First-principles data

According to r²SCAN, Al5N2P3 (space group #160) has a cell volume V (hexagonal axes, Z = 3) of 484.9 Å³.